DFT results

crystal; symmetry; method; pressure coefficient of the band gap dE_g/dP [meV/GPa]; calculated derivative of the band gap with respect to ln V [eV]; calculated logarithmic volume derivative of the minimum direct bandgap [eV]; modulus of hydrostatic compression [GPa]
Ca3C3Se; P-6m2; r²SCAN; -6.5; 0.41; -0.96; 63.3